Calculated properties

tetragonal Hf-Co-Cu compound Hf5Co4Cu (space group P4/mmm) by r2SCAN+SOC -> magnetic hardness parameter 2.17, bound on the energy product 13 kJ/m³, spin magnetisation 0.25 T